Simulation summary

Formula & Symmetry & Functional & Remark & Result \\
\hline
BiRhTe & P213 & r2SCAN meta-GGA & - & magnetic moment 0.00 μB per formula unit \\
HfRu$_2$Ti$_2$V$_2$Zr & P$\bar{4}$m2, No. 115 & DFT (PBEsol) & not the ground state & magnetic moment per formula unit 4.34 μB \\
CaI$_3$K & R3c, No. 161 & r2SCAN+rVV10 & - & net moment 0.00 μB/formula unit \\
CaCoIn$_4$ & Pmma, No. 51 & r2SCAN meta-GGA & the magnetic order is undecided & total magnetic moment per formula unit 0.00 μB \\
I$_3$KMg & P6$_3$/mmc, No. 194 & r2SCAN+rVV10 & - & magnetic moment per formula unit 0.00 μB \\
FeIr$_3$ & Pm$\bar{3}$m, No. 221 & DFT (PBE) & - & magnetic moment per formula unit 0.00 μB \\
Ga2BAs3O12 & C2 & HSE06 hybrid DFT & - & net magnetic moment 0.00 μB per formula unit \\
BeSiZr & I4$_1$md, No. 109 & r2SCAN meta-GGA & - & magnetic moment 0.00 μB per formula unit \\
Fe$_2$MnPd$_3$ & P2/m, No. 10 & DFT (PBEsol) & another spin order may be lower & magnetic moment 10.75 μB per formula unit \\
Fe4Ir4Mn4AlGa3 & P-43m & DFT (PBEsol) & another spin order may be lower & M$_{tot}$ 23.56 μB per formula unit \\
C$_5$Hf$_3$NV$_3$ & P4/mmm, No. 123 & r2SCAN+D3(BJ) & doubtful; another spin order may be lower & M$_{tot}$ 2.13 μB per formula unit \\
ScIrGe & P-62m & r2SCAN+rVV10 & - & magnetic moment 0.00 μB per formula unit \\